Computed values

r²SCAN predicts that AlZnPd6 (Cmmm, #65) (remark: metallic, and in good metals electrons carry most of the heat) has a bulk-to-shear modulus ratio of 3.58, a longitudinal sound velocity of 4.73 km/s, a shear wave velocity of 2.13 km/s, a vm of 2.41 km/s, a θ_Debye of 293 K and a lower limit of lattice thermal conductivity of 0.84 W/m-K.